Simulation summary

According to r2SCAN, Zr2CTe in P63/mmc has an E above hull of 0.0 meV/atom, an E_coh of 6.37 eV/atom, a total density of states (TDOS) at EF of 0.21 per eV per atom, a bare Sommerfeld coefficient of 1.96 mJ/(mol K²), a crystallographic density Dx of 7.33 g cm⁻³ and a ΔEf with SOC of -1.047 eV/atom.

According to r2SCAN+rVV10, YSrSb in I4/mmm has an E above hull of 29 meV/atom, an E_coh of 4.05 eV/atom, a total density of states (TDOS) at EF of 0.59 per eV per atom, a bare Sommerfeld coefficient of 4.14 mJ/(mol K²), a crystallographic density Dx of 4.98 g cm⁻³ and a ΔEf with SOC of -1.020 eV/atom.

According to r2SCAN, In2Ir2B in Immm has an E above hull of 0.0 meV/atom, an E_coh of 5.34 eV/atom, a total density of states (TDOS) at EF of 0.29 per eV per atom, a bare Sommerfeld coefficient of 3.45 mJ/(mol K²), a crystallographic density Dx of 13.02 g cm⁻³ and a ΔEf with SOC of -0.267 eV/atom.

According to r2SCAN, Pt3TaY2Si4 in P-4m2 has an E above hull of 73 meV/atom, an E_coh of 6.21 eV/atom, a total density of states (TDOS) at EF of 0.39 per eV per atom, a bare Sommerfeld coefficient of 9.2 mJ/(mol K²), a crystallographic density Dx of 9.94 g cm⁻³ and a ΔEf with SOC of -1.017 eV/atom.

According to r2SCAN, Zn5Ag2Co in I4/mmm has an E above hull of 36 meV/atom, an E_coh of 2.25 eV/atom, a total density of states (TDOS) at EF of 0.21 per eV per atom, a bare Sommerfeld coefficient of 4.00 mJ/(mol K²) and a crystallographic density Dx of 8.79 g cm⁻³.

According to r2SCAN, Al5CuPdLa in Imm2 has an E above hull of 0.0 meV/atom, an E_coh of 4.32 eV/atom, a total density of states (TDOS) at EF of 0.31 per eV per atom, a bare Sommerfeld coefficient of 5.76 mJ/(mol K²) and a crystallographic density Dx of 5.10 g cm⁻³.

At the r2SCAN level, Ni3Pr7 in P63mc shows an E above hull of 6 meV/atom, a total density of states (TDOS) at EF of 1.00 per eV per atom, a bare Sommerfeld coefficient of 23.7 mJ/(mol K²) and a crystallographic density Dx of 6.96 g cm⁻³.

At the r2SCAN+rVV10 level, IrPd2Te6 in C2/m shows an E above hull of 72 meV/atom, an E_coh of 3.78 eV/atom, a total density of states (TDOS) at EF of 0.40 per eV per atom, a bare Sommerfeld coefficient of 8.37 mJ/(mol K²), a crystallographic density Dx of 8.07 g cm⁻³ and a ΔEf with SOC of -0.277 eV/atom.

At the r2SCAN level, Zn10MgSc in Pmmm shows an E above hull of 49 meV/atom, an E_coh of 1.86 eV/atom, a total density of states (TDOS) at EF of 0.28 per eV per atom, a bare Sommerfeld coefficient of 8.0 mJ/(mol K²) and a crystallographic density Dx of 6.36 g cm⁻³.

According to r2SCAN, Ni2MnS4 in Imma has an E above hull of 16 meV/atom, an E_coh of 4.12 eV/atom, a total density of states (TDOS) at EF of 0.38 per eV per atom, a bare Sommerfeld coefficient of 6.30 mJ/(mol K²) and a crystallographic density Dx of 4.48 g cm⁻³.

At the r2SCAN level, In3Ag2RhY3 in P-62m shows an E above hull of 12 meV/atom, an E_coh of 4.02 eV/atom, a total density of states (TDOS) at EF of 0.64 per eV per atom, a bare Sommerfeld coefficient of 13.50 mJ/(mol K²) and a crystallographic density Dx of 7.63 g cm⁻³.

According to r2SCAN, AuAgLa4N in Cmcm has an E above hull of 67 meV/atom, an E_coh of 4.57 eV/atom, a total density of states (TDOS) at EF of 0.94 per eV per atom, a bare Sommerfeld coefficient of 15.47 mJ/(mol K²), a crystallographic density Dx of 7.45 g cm⁻³ and a ΔEf with SOC of -0.757 eV/atom.

According to r2SCAN, IrYbSb in Pnma has an E above hull of 0.0 meV/atom, an E_coh of 4.77 eV/atom, a total density of states (TDOS) at EF of 1.48 per eV per atom, a bare Sommerfeld coefficient of 10.47 mJ/(mol K²), a crystallographic density Dx of 12.81 g cm⁻³ and a ΔEf with SOC of -0.879 eV/atom.

According to r2SCAN, MgZr2Ir9 in P4/mmm has an E above hull of 56 meV/atom, an E_coh of 7.01 eV/atom, a total density of states (TDOS) at EF of 0.84 per eV per atom, a bare Sommerfeld coefficient of 23.8 mJ/(mol K²), a crystallographic density Dx of 17.68 g cm⁻³ and a ΔEf with SOC of -0.567 eV/atom.

At the r2SCAN+rVV10 level, In6CuSb2 in P-62m shows an E above hull of 141 meV/atom, an E_coh of 2.82 eV/atom, a total density of states (TDOS) at EF of 0.42 per eV per atom, a bare Sommerfeld coefficient of 8.82 mJ/(mol K²), a crystallographic density Dx of 7.33 g cm⁻³ and a ΔEf with SOC of 0.027 eV/atom.

According to r2SCAN, Pt2Y3Ge3 in Cmcm has an E above hull of 0.0 meV/atom, an E_coh of 5.59 eV/atom, a total density of states (TDOS) at EF of 0.24 per eV per atom, a bare Sommerfeld coefficient of 4.48 mJ/(mol K²), a crystallographic density Dx of 8.90 g cm⁻³ and a ΔEf with SOC of -1.165 eV/atom.